Computed values

With rVV10, we obtain for tetragonal ordered MnS₀.₅Se₀.₅ (P4mm) a unit-cell volume of 83.62 Å³ and a number of atoms in the cell of 4.
With r²SCAN, we obtain for monoclinic Ag₃Cd₂SbO₆ (C2/m) a unit cell volume of 360.3 Å³ and a number of atoms in the cell of 24.
With GGA-PBE, we obtain for defect chalcopyrite ZnGa2Se4 (I-4) a cell volume (Z = 2) of 351.7 Å³.
With BKS (force field), we obtain for orthorhombic SiO₂ (silicon dioxide) (Ama2) (remark: doubtful) a cell volume V (Z = 8) of 406.3 Å³.
With r2SCAN+D3(BJ), we obtain for triclinic PoS₂ (P1̄) a volume of the conventional unit cell of 81.05 Å³ and a number of formula units Z of 1.
With r²SCAN, we obtain for monoclinic BeMg₂CdTe₄ (beryllium magnesium cadmium telluride) (Cm) a cell volume (16 atoms) of 497.5 Å³.
With r²SCAN, we obtain for orthorhombic In₂S₃ (indium sulphide) (Fddd) a conventional cell volume of 1846 Å³ and a number of formula units Z of 16.
With LDA, we obtain for cubic intermetallic ScPdNiIn (F4̄3m) a volume of the unit cell (16 atoms) of 248.5 Å³.
Calculations on tetragonal Mo2B (I4/mcm) with r2SCAN+rVV10 yield a unit-cell volume of 144.8 Å³ and a number of formula units Z of 4.
Calculations on cubic SrSiCl₆ (Fm3̄m) with r²SCAN yield a unit-cell volume of 1054 Å³ and a number of formula units Z of 4.
With GGA-PBEsol, we obtain for trigonal Rb₂Pb₂PAs (P3m1) a unit cell volume of 201.3 Å³, a number of formula units Z of 1 and a volume per atom of 33.54 Å³.
Calculations on orthorhombic GaTaO₄ (gallium orthotantalate) (Pnc2) with GGA-PBEsol yield a cell volume V of 127.6 Å³ and a number of formula units Z of 2.
Calculations on monoclinic intermetallic Ta₅Ru (C2/m) with r²SCAN yield a volume of the unit cell of 206.3 Å³ and a number of atoms in the cell of 12.
With GGA-PBE, we obtain for rhombohedral TiCoPt₃Si₁₀ (titanium cobalt platinum silicide) (R3m) a cell volume (hexagonal axes) of 709.7 Å³ and a number of atoms in the cell of 45.
Calculations on CuAu-ordered AlGaAs2 (P-4m2) with PBE+D4 yield a conventional cell volume of 91.52 Å³ and a number of formula units Z of 1.
Calculations on rhombohedral intermetallic ZrNb₇ (R3̄m) with r²SCAN yield a cell volume (hexagonal axes) of 891.4 Å³ and a number of formula units Z of 6.
With LDA, we obtain for orthorhombic TlF (thallous fluoride) (Cmcm) a unit-cell volume (8 atoms) of 160.5 Å³.
With r2SCAN+U+rVV10, we obtain for triclinic Tl₂₃Cu₈RuBr₄₈ (thallium copper ruthenium bromide) (P1̄) a volume of the unit cell (Z = 1) of 2335 Å³ and a volume per atom of 29.19 Å³.
Calculations on rhombohedral Bi₂Sb₂Se₃ (R3̄m) with optB86b-vdW yield a volume of the unit cell (hexagonal axes, 21 atoms) of 620.8 Å³ and a volume per atom of 29.56 Å³.
With GGA-PBE, we obtain for IrCoNiSi6 (I4mm) a cell volume V of 251.6 Å³ and a number of formula units Z of 2.
Calculations on monoclinic ZnGaSnSb₃ (zinc gallium tin antimonide) (Cm) with r2SCAN+rVV10 yield a volume of the unit cell of 361.9 Å³ and a number of atoms in the cell of 12.
Calculations on orthorhombic Cs₂NiAuO₄ (cesium nickel gold oxide) (Amm2) with r2SCAN+U yield a volume of the unit cell (Z = 2) of 374.9 Å³.
With r²SCAN, we obtain for hexagonal LiBeBO₃ (P6₃/m) a unit cell volume of 101.4 Å³, a number of formula units Z of 2 and a volume per atom of 8.450 Å³.
Calculations on As2O5 (P63/mmc) with HSE06+D3 yield a volume of the conventional unit cell of 239.0 Å³ and a number of atoms in the cell of 14.
Calculations on tetragonal BaYTe₂H (P4/mmm) with SG4 yield a conventional cell volume of 149.5 Å³, a number of formula units Z of 1 and a volume per atom of 29.90 Å³.
Calculations on perite PbBiO₂Cl with PET-OMat-S (machine-learned potential) yield a cell volume V (Z = 4) of 410.1 Å³.
Calculations on BiF3 (Pnma) with r2SCAN+D4 (remark: doubtful: it relaxed to a cell whose proportions differ from the given one's by over 8%) yield a unit-cell volume of 217.3 Å³ and a number of formula units Z of 4.
Calculations on tetragonal intermetallic MnFeCo₃Pt₃ (P4mm) with PET-OMat-S (machine-learned potential) yield a conventional cell volume of 105.2 Å³ and a number of atoms in the cell of 8.
With GGA-PBEsol, we obtain for LiInS2 (Pmc21) a cell volume V of 179.2 Å³ and a number of atoms in the cell of 8.
Calculations on tetragonal Sr₂Cu₃GaGe₄ (strontium copper gallium germanide) (P4̄m2) with r²SCAN yield a cell volume (Z = 1) of 188.6 Å³ and a volume per atom of 18.86 Å³.
With revPBE, we obtain for L12-ordered CuPt₃ a unit cell volume (4 atoms) of 60.05 Å³.
With r²SCAN, we obtain for tetragonal RbCuCdS₂ (rubidium copper cadmium sulfide) (I4̄m2) a cell volume V (10 atoms) of 233.7 Å³.